Simulation summary

1. Lu$_2$GaAl$_2$N$_5$ in I$\bar{4}$m2, tetragonal: PET-OMAD-S+D3(BJ) (machine-learned potential) unit cell volume (20 atoms) 250.8 Å³, volume per atom 12.54 Å³
2. cubic antiperovskite Ba$_3$SnO: PBEsol unit cell volume (5 atoms) 156.4 Å³, volume per atom 31.29 Å³